Computed values

1. TiCoLi<sub>4</sub>O<sub>6</sub> (C2/m, monoclinic): PBEsol+DMFT at 600 K relative spectral weight of the magnetic ions at the poorer edge of that gap 74 %
2. CrMnLi<sub>2</sub>O<sub>4</sub> (P-1, triclinic), double counting: following, kelvin: 600: PBEsol+DMFT at 600 K relative spectral weight of the magnetic ions at the poorer edge of that gap 47 %
3. Mn<sub>2</sub>Rb<sub>3</sub>Br<sub>7</sub> (I4/mmm, tetragonal): PBEsol+DMFT at 600 K relative spectral weight of the magnetic ions at the poorer edge of that gap 0.0 %
4. double perovskite MoMnBa<sub>2</sub>O<sub>6</sub>: PBEsol+DMFT at 600 K relative spectral weight of the magnetic ions at the poorer edge of that gap 2 %
5. Mn<sub>2</sub>CaP<sub>2</sub> (P-3m1, trigonal), double counting: following, kelvin: 600: PBEsol+DMFT at 600 K relative spectral weight of the magnetic ions at the poorer edge of that gap 30 %
6. nickel tantalate (NiTa<sub>2</sub>O<sub>6</sub>) (P4<sub>2</sub>/mnm, tetragonal): PBEsol+DMFT at 600 K relative spectral weight of the magnetic ions at the poorer edge of that gap 2 %
7. ZnCr2Se4 (Fd-3m), double counting: following, kelvin: 600: PBEsol+DMFT at 600 K relative spectral weight of the magnetic ions at the poorer edge of that gap 22 %
8. CrLiCs<sub>2</sub>Br<sub>6</sub> (P-3m1, trigonal): PBEsol+DMFT at 600 K relative spectral weight of the magnetic ions at the poorer edge of that gap 60 %
9. Mn<sub>2</sub>Te<sub>3</sub>O<sub>8</sub> (C2/c, monoclinic): PBEsol+DMFT at 600 K relative spectral weight of the magnetic ions at the poorer edge of that gap 1 %
10. VCl3 (P63/mcm), double counting: following, kelvin: 600: PBEsol+DMFT at 600 K relative spectral weight of the magnetic ions at the poorer edge of that gap 0.0 %
11. Mn<sub>3</sub>Tl<sub>2</sub>Br<sub>8</sub> (R-3m, rhombohedral): PBEsol+DMFT at 600 K relative spectral weight of the magnetic ions at the poorer edge of that gap 1 %
12. Sr2CuO3 (Immm), double counting: following, kelvin: 600: PBEsol+DMFT at 600 K relative spectral weight of the magnetic ions at the poorer edge of that gap 47 %
13. FeLi<sub>2</sub>GeO<sub>4</sub> (Pmn2<sub>1</sub>, orthorhombic), double counting: following, kelvin: 600: PBEsol+DMFT at 600 K relative spectral weight of the magnetic ions at the poorer edge of that gap 1 %
14. V<sub>2</sub>CrAlO<sub>6</sub> (R3, rhombohedral), double counting: following, kelvin: 600: PBEsol+DMFT at 600 K relative spectral weight of the magnetic ions at the poorer edge of that gap 75 %
15. Cu<sub>2</sub>SrO<sub>3</sub> (Cmmm, orthorhombic), double counting: following, kelvin: 600: PBEsol+DMFT at 600 K relative spectral weight of the magnetic ions at the poorer edge of that gap 63 %